We ran PET-OMat-S (machine-learned potential) on Co₂NiCu₂ in C2/m, monoclinic and found that its unit cell volume is 112.2 Å³ and its number of atoms in the cell is 10.